DFT results

Mg4Se3S (space group Pmn21), S vacancy, in the growth that favours it most / r2SCAN+rVV10 with HSE06 band edges (remark: further charges may be stable) / E_form (E_F at midgap) 1.25 eV